Computed values

Q: What does DFT (r2SCAN) give for tetragonal AlBP$_{2}$ [P$\bar{4}$m2]?
A: The heat of formation is -0.34 eV/atom.

Q: What does DFT (r2SCAN) give for orthorhombic Be$_{2}$SiS$_{4}$ [Pmn2$_{1}$]?
A: The heat of formation is -0.97 eV/atom.

Q: What does optB86b-vdW give for monoclinic In$_{2}$TeSeCl$_{2}$ [Cm]?
A: The heat of formation is -0.75 eV/atom.

Task: estimate the DFT (PBEsol) result for hexagonal Y-Au-Sn compound YAuSn [P6$_{3}$mc].
Answer: heat of formation -0.90 eV/atom

Task: estimate the PET-OMat-S (machine-learned potential) result for rhombohedral tantalum molybdenum nitride (TaMoN) [R3m].
Answer: heat of formation -0.50 eV/atom

Task: estimate the RPBE result for orthorhombic SnGeSeS [Amm2] (remark: doubtful: it includes the strain energy of another functional's geometry).
Answer: heat of formation -0.17 eV/atom

Task: estimate the DFT (r2SCAN) result for orthorhombic potassium lithium iron oxide (KLiFe$_{2}$O$_{4}$) [Ama2].
Answer: heat of formation -1.84 eV/atom

Q: What does DFT (r2SCAN) give for orthorhombic Ca-Pd-Cd compound CaPdCd$_{2}$ [Pnma]?
A: The heat of formation is -0.53 eV/atom.

Q: What does SevenNet-0 (machine-learned potential) give for trigonal Ta$_{2}$NbCN$_{2}$ [P3m1]?
A: The heat of formation is -0.72 eV/atom.

Q: What does AM05 give for PtAgCu2 [I-4m2] (remark: doubtful: it includes the strain energy of another functional's geometry)?
A: The heat of formation is 0.01 eV/atom.

Task: estimate the DFT (PBE) result for V2Ni4Pt3Sn [C2/m].
Answer: heat of formation -0.32 eV/atom

Task: estimate the DFT (r2SCAN) result for hexagonal barium germanide (BaGe$_{2}$) [P6/mmm].
Answer: heat of formation -0.54 eV/atom

In the lab, WCl4 (C2/m) shows a formation enthalpy of -443 kJ/mol (298 K).
Q: What does r2SCAN+U+rVV10 give for WCl4 [P-1]?
A: The heat of formation is -0.98 eV/atom.

Task: estimate the DFT (r2SCAN) result for EuSb₂O₄Br [P4/mmm, #123].
Answer: heat of formation -1.92 eV/atom

Q: What does DFT (LDA) give for monoclinic Al$_{2}$Ga$_{2}$P$_{3}$N [Cm] (2 + 2 superlattice)?
A: The heat of formation is -0.51 eV/atom.

Task: estimate the MACE-MPA-0 (machine-learned potential) result for tetragonal Sr-Zr-Pd-Ga compound SrZrPd$_{4}$Ga$_{4}$ [P4mm].
Answer: heat of formation -0.63 eV/atom